DFT results

formula	symmetry	case	functional	remark	result	measured
TiS2	Pca21	on the lattice of HfS2	SCAN	-	computed Eg 0.6 eV	unstrained TiS2 (C6, P-3m1): optical gap = 0.7 eV (298 K, Ti1+xS2, x near 0)
orthorhombic ZrCuAl	Imma	-	r2SCAN	-	shear modulus μ 81.6 GPa; Young's modulus 202 GPa; negative ratio of transverse to axial strain 0.24; D_calc 6.20 g/cc; inverse volume compressibility 127 GPa; universal elastic anisotropy (AU) 0.01	-
hexagonal ThNiIn	P-62m	-	r2SCAN	-	average QTAIM charge of Th 1.46 e; average QTAIM charge of Ni -1.07 e; average QTAIM charge of In -0.39 e	-
orthorhombic GaAlN2	Pmc2_1	-	r2SCAN, without spin-orbit coupling, over all directions	-	electron effective mass m* 0.26 mₑ	-
trigonal CaZn2P2 (0001) grown on trigonal TiS2 (0001)	-	-	r2SCAN+rVV10 with HSE06 band edges	-	valence band step from the substrate to the film 0.18 eV; conduction band step from the substrate to the film 1.06 eV	-
non-crystalline Te-Ge-Se (40 at.% Ge and 15 at.% Se, balance Te)	-	-	r2SCAN+rVV10	a learned potential made the glass	material density 5.23 g/cc	-
orthorhombic AgAu3In4O8	Imm2	-	HLE17	doubtful	harmonic mean of the directional hole effective masses 3.568 mₑ	-
triclinic Rb2Np3O8(TeO3)2	P-1	-	r2SCAN+U	-	Np spin moment magnitude (with SOC) 0.75 Bohr magnetons	-
rhombohedral KSr2O6I	R-3	+1.5% biaxial strain in the (11-20) plane	LDA	doubtful: the cells may differ in a second way, such as a distortion that only some of them made, so their differences needn't come from the stated change	strain-induced change in total energy -1.426 meV atom⁻¹; mean in-plane stress σ∥ (positive = tensile) 0.873 GPa	-
rhombohedral CaLaPS	R3m	at 600 K	r2SCAN+rVV10	-	frequency at which the normalised accumulated lattice thermal conductivity reaches 50% 68 cm^-1; frequency at which the normalised accumulated lattice thermal conductivity reaches 90% 157 cm^-1	-
tetragonal Sr4Mg5La	P4/mmm	-	WC	doubtful: it includes the strain energy of another functional's geometry	E_form -0.1 eV atom⁻¹	-
tetragonal YMg2Ni2	I4/mmm	-	r2SCAN	-	L* value 82; color coordinate a* 2; b* coordinate in CIELAB colour space -1; CIE 1976 a,b chroma 2	-